DFT results

When monoclinic intermetallic CaPd3Bi2 (C2/m, No. 12) is calculated with r2SCAN meta-GGA (remark: metallic, and in good metals electrons carry most of the heat), the ratio of bulk modulus to shear modulus is 5.76, the P-wave velocity VP is 3.05 km/s, the transverse sound velocity is 1.15 km/s, the average elastic wave velocity vm is 1.30 km/s, the Debye temperature TD is 138 K and the lower limit of lattice thermal conductivity is 0.38 W/(m·K).
When monoclinic tin(II) phenylphosphonate (C6H5O3PSn) (Cc, No. 9) is calculated with r2SCAN+rVV10, the ratio of bulk modulus to shear modulus is 1.51, the P-wave velocity VP is 3.19 km/s, the transverse sound velocity is 1.89 km/s, the average elastic wave velocity vm is 2.10 km/s, the Debye temperature TD is 277 K and the lower limit of lattice thermal conductivity is 0.76 W/(m·K).
We ran r2SCAN meta-GGA on Zr4GeSb (P4/mcc) (remark: metallic, and in good metals electrons carry most of the heat) and found that its ratio of bulk modulus to shear modulus is 1.47, its P-wave velocity VP is 5.62 km/s, its transverse sound velocity is 3.36 km/s, its average elastic wave velocity vm is 3.71 km/s, its Debye temperature TD is 398 K and its lower limit of lattice thermal conductivity is 0.89 W/(m·K).
When monoclinic Ba2GaGeN (P21/m, No. 11) is calculated with r2SCAN+rVV10, the ratio of bulk modulus to shear modulus is 1.78, the P-wave velocity VP is 3.87 km/s, the transverse sound velocity is 2.19 km/s, the average elastic wave velocity vm is 2.44 km/s, the Debye temperature TD is 243 K and the lower limit of lattice thermal conductivity is 0.52 W/(m·K).
When tetragonal Ta2Ru5B2P (P4/mbm, No. 127) is calculated with r2SCAN meta-GGA (remark: metallic, and in good metals electrons carry most of the heat), the ratio of bulk modulus to shear modulus is 1.95, the P-wave velocity VP is 6.47 km/s, the transverse sound velocity is 3.57 km/s, the average elastic wave velocity vm is 3.98 km/s, the Debye temperature TD is 512 K and the lower limit of lattice thermal conductivity is 1.4 W/(m·K).
We ran r2SCAN meta-GGA on Be2TeSe (I-42d) and found that its ratio of bulk modulus to shear modulus is 1.39, its P-wave velocity VP is 5.33 km/s, its transverse sound velocity is 3.23 km/s, its average elastic wave velocity vm is 3.57 km/s, its Debye temperature TD is 392 K and its lower limit of lattice thermal conductivity is 0.90 W/(m·K).
We ran r2SCAN meta-GGA on cubic ordered AlSb0.125As0.875 (F-43m, No. 216) and found that its ratio of bulk modulus to shear modulus is 1.69, its P-wave velocity VP is 5.85 km/s, its transverse sound velocity is 3.37 km/s, its average elastic wave velocity vm is 3.74 km/s, its Debye temperature TD is 388 K and its lower limit of lattice thermal conductivity is 0.85 W/(m·K).
We ran r2SCAN meta-GGA on orthorhombic intermetallic Mn3Zn11 (Immm, No. 71) (remark: metallic, and in good metals electrons carry most of the heat) and found that its ratio of bulk modulus to shear modulus is 1.69, its P-wave velocity VP is 4.70 km/s, its transverse sound velocity is 2.70 km/s, its average elastic wave velocity vm is 3.00 km/s, its Debye temperature TD is 365 K and its lower limit of lattice thermal conductivity is 0.94 W/(m·K).
We ran r2SCAN+rVV10 on trigonal RbScSnBr6 (rubidium scandium tin bromide) (P312, No. 149) and found that its ratio of bulk modulus to shear modulus is 3.98, its P-wave velocity VP is 2.30 km/s, its transverse sound velocity is 1.00 km/s, its average elastic wave velocity vm is 1.13 km/s, its Debye temperature TD is 101 K and its lower limit of lattice thermal conductivity is 0.22 W/(m·K).
When tetragonal intermetallic Sr4Ca3Mg (P4/mmm, No. 123) is calculated with r2SCAN meta-GGA (remark: metallic, and in good metals electrons carry most of the heat), the ratio of bulk modulus to shear modulus is 1.92, the P-wave velocity VP is 3.47 km/s, the transverse sound velocity is 1.92 km/s, the average elastic wave velocity vm is 2.14 km/s, the Debye temperature TD is 177 K and the lower limit of lattice thermal conductivity is 0.31 W/(m·K).
We ran r2SCAN meta-GGA on tetragonal intermetallic V4Zn (I4/mmm, No. 139) (remark: metallic, and in good metals electrons carry most of the heat) and found that its ratio of bulk modulus to shear modulus is 2.75, its P-wave velocity VP is 5.56 km/s, its transverse sound velocity is 2.75 km/s, its average elastic wave velocity vm is 3.09 km/s, its Debye temperature TD is 384 K and its lower limit of lattice thermal conductivity is 1.1 W/(m·K).
When cubic perovskite potassium niobium oxide is calculated with r2SCAN meta-GGA, the ratio of bulk modulus to shear modulus is 1.56, the P-wave velocity VP is 8.80 km/s, the transverse sound velocity is 5.17 km/s, the average elastic wave velocity vm is 5.73 km/s, the Debye temperature TD is 730 K and the lower limit of lattice thermal conductivity is 2.0 W/(m·K).
When tetragonal Y2NiPd3Ge4 (yttrium nickel palladium germanide) (P-4m2, No. 115) is calculated with r2SCAN meta-GGA (remark: metallic, and in good metals electrons carry most of the heat), the ratio of bulk modulus to shear modulus is 4.78, the P-wave velocity VP is 4.49 km/s, the transverse sound velocity is 1.82 km/s, the average elastic wave velocity vm is 2.06 km/s, the Debye temperature TD is 235 K and the lower limit of lattice thermal conductivity is 0.66 W/(m·K).
When monoclinic KEuSiS4 (P21, No. 4) is calculated with r2SCAN meta-GGA, the ratio of bulk modulus to shear modulus is 1.68, the P-wave velocity VP is 3.59 km/s, the transverse sound velocity is 2.07 km/s, the average elastic wave velocity vm is 2.30 km/s, the Debye temperature TD is 231 K and the lower limit of lattice thermal conductivity is 0.49 W/(m·K).
We ran r2SCAN meta-GGA on tetragonal Cr5B2P (I4/mcm, No. 140) (remark: metallic, and in good metals electrons carry most of the heat) and found that its ratio of bulk modulus to shear modulus is 1.11, its P-wave velocity VP is 7.84 km/s, its transverse sound velocity is 5.02 km/s, its average elastic wave velocity vm is 5.51 km/s, its Debye temperature TD is 761 K and its lower limit of lattice thermal conductivity is 2.1 W/(m·K).
When monoclinic LaCuSnS3 (lanthanum copper tin sulfide) (P21/m, No. 11) is calculated with r2SCAN meta-GGA, the ratio of bulk modulus to shear modulus is 2.04, the P-wave velocity VP is 4.08 km/s, the transverse sound velocity is 2.22 km/s, the average elastic wave velocity vm is 2.48 km/s, the Debye temperature TD is 256 K and the lower limit of lattice thermal conductivity is 0.57 W/(m·K).
We ran r2SCAN+U on rhombohedral MgNiF6 (magnesium nickel fluoride) (R-3, No. 148) and found that its ratio of bulk modulus to shear modulus is 1.14, its P-wave velocity VP is 5.14 km/s, its transverse sound velocity is 3.27 km/s, its average elastic wave velocity vm is 3.59 km/s, its Debye temperature TD is 481 K and its lower limit of lattice thermal conductivity is 1.3 W/(m·K).
We ran r2SCAN meta-GGA on Sr2NiPdGa4 (Amm2) (remark: metallic, and in good metals electrons carry most of the heat) and found that its ratio of bulk modulus to shear modulus is 1.99, its P-wave velocity VP is 4.07 km/s, its transverse sound velocity is 2.23 km/s, its average elastic wave velocity vm is 2.49 km/s, its Debye temperature TD is 269 K and its lower limit of lattice thermal conductivity is 0.62 W/(m·K).
We ran r2SCAN+rVV10 on Ruddlesden-Popper Ba3Zr2S7 (I4/mmm, No. 139) and found that its ratio of bulk modulus to shear modulus is 1.94, its P-wave velocity VP is 5.16 km/s, its transverse sound velocity is 2.85 km/s, its average elastic wave velocity vm is 3.17 km/s, its Debye temperature TD is 317 K and its lower limit of lattice thermal conductivity is 0.68 W/(m·K).
We ran r2SCAN meta-GGA on PtAsP (P213) and found that its ratio of bulk modulus to shear modulus is 1.48, its P-wave velocity VP is 5.72 km/s, its transverse sound velocity is 3.41 km/s, its average elastic wave velocity vm is 3.77 km/s, its Debye temperature TD is 438 K and its lower limit of lattice thermal conductivity is 1.1 W/(m·K).
When Zr3MnRu4 (P4/mmm) is calculated with r2SCAN meta-GGA (remark: metallic, and in good metals electrons carry most of the heat), the ratio of bulk modulus to shear modulus is 2.12, the P-wave velocity VP is 5.76 km/s, the transverse sound velocity is 3.10 km/s, the average elastic wave velocity vm is 3.46 km/s, the Debye temperature TD is 404 K and the lower limit of lattice thermal conductivity is 1.0 W/(m·K).
When tetragonal Eu2O2Te (I4/mmm, No. 139) is calculated with r2SCAN meta-GGA (remark: metallic, and in good metals electrons carry most of the heat), the ratio of bulk modulus to shear modulus is 2.37, the P-wave velocity VP is 3.41 km/s, the transverse sound velocity is 1.77 km/s, the average elastic wave velocity vm is 1.98 km/s, the Debye temperature TD is 213 K and the lower limit of lattice thermal conductivity is 0.51 W/(m·K).
We ran r2SCAN meta-GGA on Y2Si3 (Cmcm) (remark: metallic, and in good metals electrons carry most of the heat) and found that its ratio of bulk modulus to shear modulus is 1.77, its P-wave velocity VP is 6.16 km/s, its transverse sound velocity is 3.50 km/s, its average elastic wave velocity vm is 3.89 km/s, its Debye temperature TD is 427 K and its lower limit of lattice thermal conductivity is 0.99 W/(m·K).
When MnCr2SnO6 (R3) is calculated with r2SCAN+U, the ratio of bulk modulus to shear modulus is 2.13, the P-wave velocity VP is 7.46 km/s, the transverse sound velocity is 4.01 km/s, the average elastic wave velocity vm is 4.47 km/s, the Debye temperature TD is 604 K and the lower limit of lattice thermal conductivity is 1.8 W/(m·K).
When tetragonal intermetallic ScTiPd6 (P4/mmm, No. 123) is calculated with r2SCAN meta-GGA (remark: metallic, and in good metals electrons carry most of the heat), the ratio of bulk modulus to shear modulus is 2.28, the P-wave velocity VP is 5.30 km/s, the transverse sound velocity is 2.79 km/s, the average elastic wave velocity vm is 3.12 km/s, the Debye temperature TD is 375 K and the lower limit of lattice thermal conductivity is 0.99 W/(m·K).
When Sc2Rh4Ir2C (I4/mmm) is calculated with r2SCAN meta-GGA (remark: metallic, and in good metals electrons carry most of the heat), the ratio of bulk modulus to shear modulus is 2.03, the P-wave velocity VP is 5.81 km/s, the transverse sound velocity is 3.17 km/s, the average elastic wave velocity vm is 3.53 km/s, the Debye temperature TD is 437 K and the lower limit of lattice thermal conductivity is 1.2 W/(m·K).
When GdFe2B2 (I4/mmm) is calculated with r2SCAN meta-GGA (remark: metallic, and in good metals electrons carry most of the heat), the ratio of bulk modulus to shear modulus is 1.80, the P-wave velocity VP is 5.54 km/s, the transverse sound velocity is 3.13 km/s, the average elastic wave velocity vm is 3.48 km/s, the Debye temperature TD is 449 K and the lower limit of lattice thermal conductivity is 1.2 W/(m·K).
We ran r2SCAN meta-GGA on tetragonal Ca2Ni4Ge3As (P4mm, No. 99) (remark: metallic, and in good metals electrons carry most of the heat) and found that its ratio of bulk modulus to shear modulus is 2.16, its P-wave velocity VP is 5.05 km/s, its transverse sound velocity is 2.70 km/s, its average elastic wave velocity vm is 3.02 km/s, its Debye temperature TD is 354 K and its lower limit of lattice thermal conductivity is 0.90 W/(m·K).
When cubic Ba3ZnO (barium zinc oxide) (Pm-3m, No. 221) is calculated with r2SCAN+rVV10 (remark: metallic, and in good metals electrons carry most of the heat), the ratio of bulk modulus to shear modulus is 2.24, the P-wave velocity VP is 3.24 km/s, the transverse sound velocity is 1.72 km/s, the average elastic wave velocity vm is 1.92 km/s, the Debye temperature TD is 180 K and the lower limit of lattice thermal conductivity is 0.37 W/(m·K).
When CuAu-ordered GaAlN2 (P-4m2) is calculated with r2SCAN meta-GGA, the ratio of bulk modulus to shear modulus is 1.68, the P-wave velocity VP is 8.77 km/s, the transverse sound velocity is 5.05 km/s, the average elastic wave velocity vm is 5.61 km/s, the Debye temperature TD is 754 K and the lower limit of lattice thermal conductivity is 2.1 W/(m·K).
We ran r2SCAN meta-GGA on tetragonal intermetallic FeCoNi6 (P4/mmm, No. 123) (remark: metallic, and in good metals electrons carry most of the heat) and found that its ratio of bulk modulus to shear modulus is 2.10, its P-wave velocity VP is 6.22 km/s, its transverse sound velocity is 3.36 km/s, its average elastic wave velocity vm is 3.75 km/s, its Debye temperature TD is 505 K and its lower limit of lattice thermal conductivity is 1.5 W/(m·K).
When monoclinic intermetallic La2Co2Sn (C2/c, No. 15) is calculated with r2SCAN meta-GGA (remark: metallic, and in good metals electrons carry most of the heat), the ratio of bulk modulus to shear modulus is 1.95, the P-wave velocity VP is 3.65 km/s, the transverse sound velocity is 2.02 km/s, the average elastic wave velocity vm is 2.25 km/s, the Debye temperature TD is 235 K and the lower limit of lattice thermal conductivity is 0.53 W/(m·K).